First-principles data

With r2SCAN+U, we obtain for rhombohedral AgFe3C4O12 (R32) a Vzz at the Ag nucleus of -3.48 ×10²¹ V/m², a silver electric field gradient (EFG) asymmetry parameter of 0.02, a Vzz at the Fe nucleus of 13.4 ×10²¹ V/m² and an iron electric field gradient (EFG) asymmetry parameter of 0.27.

Calculations on tetragonal Al2PdIrSr (P4/nmm) with DFT (r2SCAN) yield a theoretical band-gap energy of 0.00 eV.

Calculations on N on O's site next to a vacancy of Cu in Cu2O (Pn-3m) with hybrid DFT (HSE06) (remark: the host may rearrange around v_Cu(0)) yield an Eb (p-type limit, EF = Ev, energy cost of separating the pair) of 0.08 eV and an Eb (neutral defects, energy cost of separating the pair) of 0.12 eV.

With DFT (r2SCAN), we obtain for tetragonal Zn3CuRh4 (I4/mmm) a ⟨q_Bader⟩(Rh) of -0.41 e, a ⟨q_Bader⟩(Cu) of 0.22 e and a ⟨q_Bader⟩(Zn) of 0.47 e.

With r2SCAN+rVV10 with HSE06 band edges, we obtain for cubic AgI(110) deposited on tetragonal InGaSb2(100) [zincblende (110)] (remark: not checked against measurements) a ΔEv (AgI relative to InGaSb2) of -1.25 eV and a ΔEc (AgI relative to InGaSb2) of 0.91 eV.

Calculations on tetragonal Be2GeTiP4 (I-4) with hybrid DFT (HSE06) yield a theoretical minimum direct energy gap of 1.819 eV.

Calculations on trigonal CrSrAsO6 (P312) with r2SCAN+U yield an average self-force constant of Sr of 90 N/m, an average self-force constant of Cr of 491 N/m, an average self-force constant of As of 516 N/m and an average self-force constant of O of 242 N/m.

With DFT (r2SCAN), we obtain for cubic SnCoFeTa (F-43m) an imaginary dielectric function ε2 (interband only) at 0.5 eV of 8.7, an imaginary dielectric function ε2 (interband only) at 0.75 eV of 15, an imaginary dielectric function ε2 (interband only) at 1 eV of 13, an imaginary dielectric function ε2 (interband only) at 1.25 eV of 11, an imaginary dielectric function ε2 (interband only) at 1.5 eV of 10 and an imaginary dielectric function ε2 (interband only) at 2 eV of 32.

Calculations on monoclinic GaIn2 (C2/m) with DFT (r2SCAN) yield a partial DOS of In 5s states at EF per eV and In atom of 0.10, a partial DOS of In 5p states at EF per eV and In atom of 0.27, a partial DOS of Ga 4s states at EF per eV and Ga atom of 0.12 and a partial DOS of Ga 4p states at EF per eV and Ga atom of 0.25.

Calculations on monoclinic Tl5Br4I (C2/m) with mBEEF (remark: doubtful: it includes the strain energy of another functional's geometry) yield a formation energy of -0.99 eV atom⁻¹.

With r2SCAN with HSE06 band edges, we obtain for carbon at the oxygen position (CO) in rhombohedral WSr3O6 (R-3) (18f position, fractional coordinates 0.03, 0.18, 0.41, synthesis conditions most favouring the defect) (remark: further charges may be stable) a formation energy at the VBM for charge state +4 of -4.11 eV, a formation energy at the VBM for charge state +3 of -3.46 eV, a formation energy at the VBM for charge state +2 of -1.60 eV, a formation energy at the VBM for charge state +1 of 0.94 eV, a formation energy at the VBM for charge state 0 of 4.27 eV and a formation energy at the VBM for charge state -1 of 7.60 eV.

Calculations on N on O's site next to Y on Hf's site in monoclinic HfO2 (P21/c) with hybrid DFT (HSE06) (remark: the host may rearrange around N_O–Y_Hf(+2)) yield a magnetic moment (q = +2) of 0 μ_B.